Formula & Space group & System & Theory & Result \\
\hline
RbTi$_{3}$NbO$_{9}$ & Pmn2$_{1}$, No. 31 & - & r²SCAN & cell volume per atom 13.0 Å³ per atom \\
Hf$_{2}$VGa$_{2}$ & P4/mbm, No. 127 & - & r²SCAN & Hf 5d orbital occupancy per atom 3.1; Hf 5d-band center vs. E$_{F}$ (occupied states) -2.16 eV; V 3d orbital occupancy per atom 3.7; V 3d-band center vs. E$_{F}$ (occupied states) -1.61 eV; Ga 4s orbital occupancy per atom 1.0; Ga 4s-band center vs. E$_{F}$ (occupied states) -7.14 eV \\
Ti4Nb3 & I4/mmm & (001) surface, 11.1 Å film & GGA-PBEsol & vacuum work function 3.84 eV \\
Sc$_{4}$SiSeS$_{2}$ & P2/m, No. 10 & - & r²SCAN & plasma energy 4.10 eV; rms electron group velocity at E$_{F}$ 5.82 ×10⁵ m/s; ρλ 17.9 ×10⁻¹⁶ Ω m²; minimum plasma frequency 3.57 eV; maximum plasma frequency 4.60 eV; ρλ product along the best axis 15.2 ×10⁻¹⁶ Ω m² \\
LiGaSi & P6$_{3}$/mmc, No. 194 & - & GGA-PBEsol & wavenumber of the lowest-lying optical phonon at the Brillouin zone centre (negative if imaginary) -163.6 cm-1 \\
GeSn$_{2}$Te$_{3}$ & P$\bar{3}$m1, No. 164 & - & PET-OMat-S (machine-learned potential) & enthalpy of formation -0.22 eV/atom \\
PbLa3VO8 & Cmcm & - & r²SCAN & Froehlich coupling parameter of the electron polaron 5.66; ⟨ħω_LO⟩ 51 meV \\
BaBi$_{2}$S$_{4}$ & Cmcm, No. 63 & lattice parameters set to SrBi$_{2}$S$_{4}$ values & GGA-PBEsol & strong-absorption onset (α = 10 μm⁻¹) 1.918 eV; reflectance at 589 nm 42.68 %; refractive index at a wavelength of 589 nm 4.598; refractive index at a wavelength of 193 nm 1.513; imaginary part of the refractive index at 193 nm 1.789 \\
TaCu$_{2}$ & P6/mmm, No. 191 & - & r²SCAN & cell volume per atom 13.5 Å³ per atom \\
Sr$_{2}$YPd$_{4}$Sn$_{3}$ & P$\bar{4}$m2, No. 115 & - & r²SCAN & bare conduction-electron plasma energy E$_{p}$ 3.37 eV; smallest principal value of unscreened ħω_p 2.08 eV; energy of the lowest plasmon mode 12.01 eV; localised surface plasmon Q factor (−ε$_{1}$/ε$_{2}$) for 633 nm light 0.56; fraction of incident sunlight absorbed by an opaque specimen 42 %; T$_{lum}$ (film thickness 10 nm) 45 % \\
Nb(100) deposited on Sr$_{3}$BiN(100) & - & - & r2SCAN+rVV10 & minimum interfacial distance 1.99 Å; interface dipole potential 1.83 eV \\
ScClI$_{2}$ & C2/m, No. 12 & 2D slab, thickness of 2 layers & BEEF-vdW & surface electron affinity χ 4.37 eV \\
Ba$_{2}$YO$_{3}$Br & P4/nmm, No. 129 & - & r²SCAN & bulk modulus 56.5 GPa \\
Sr2PdSi3 & Fmmm & - & r²SCAN & interband part of Im ε(ω) at a photon energy of 0.5 eV 46; interband part of Im ε(ω) at a photon energy of 0.75 eV 25; interband part of Im ε(ω) at a photon energy of 1 eV 11; interband part of Im ε(ω) at a photon energy of 1.25 eV 8.6; interband part of Im ε(ω) at a photon energy of 1.5 eV 12; interband part of Im ε(ω) at a photon energy of 2 eV 9.5 \\
Sr3CrSbO7 & I4mm & - & r2SCAN+U shifted to the HSE06 gap & theoretical E$_{onset}$ − E$_{g}$ 1.91 eV; direct absorption edge (α = 10 μm⁻¹) 4.79 eV; linear absorption coefficient (direct transitions, 589 nm) 0.00 per μm; maximum theoretical PV efficiency for a 0.5-micrometer-thick absorber (direct absorption only) 3.9 % \\
ordered Ta$_{2.5}$Nb$_{0.5}$C$_{2}$ & P4/m, No. 83 & under 6 GPa & CHGNet 0.3.0 (machine-learned potential) & cell volume per atom 12.2 Å³ per atom \\